LaSbSiO6 (space group P-31c) was studied in r²SCAN, quasi-harmonic to first order, at constant pressure, with the electrons' part, if any, where its r2SCAN-calculated heat capacity Cp at 300 K equals 159.3 J/(mol K).